Simulation summary

magnesium oxide (MgO) (space group Pa-3, #205) by r2SCAN => volume of the conventional unit cell (16 atoms) 177.8 Å³
BaIrRhO6 (space group P-31m) by PBEsol => unit cell volume (18 atoms) 264.3 Å³
AlCu2Mo (space group P4mm, #99) by LDA => unit cell volume (Z = 1) 50.70 Å³
Ta6B4AlSi (space group C2/m, #12) by LDA => conventional cell volume 324.3 Å³, number of atoms in the cell 24, volume per atom 13.51 Å³
Co2Br5Cl (space group Amm2) by rev-vdW-DF2 => volume of the unit cell (16 atoms) 393.5 Å³, volume per atom 24.60 Å³
MoWTa (space group Fmm2, #42) by EAM (force field) => conventional cell volume (Z = 4) 196.8 Å³
BaPdF5 (space group Immm) by PBEsol => volume of the unit cell (14 atoms) 262.4 Å³, volume per atom 18.74 Å³
Sr2Cu2ZnO2S2 (space group I4/mmm) by HSE06 => volume of the conventional unit cell (Z = 2) 285.7 Å³
ZnCdS2 (space group R3m, #160) by PET-MAD-S 1.6 (machine-learned potential) => unit cell volume (hexagonal axes) 268.4 Å³, number of formula units Z 3, volume per atom 22.37 Å³
Hf2SiTe2 (space group R3m, #160) by r²SCAN+rVV10 => unit-cell volume (hexagonal axes, 15 atoms) 390.3 Å³
Sb6S2Se2Te5 (space group C2/m) by rVV10 => unit-cell volume 939.6 Å³, number of formula units Z 2
NbZr3C4 (space group R-3m, #166) by PBEsol => unit cell volume (hexagonal axes, Z = 3) 294.3 Å³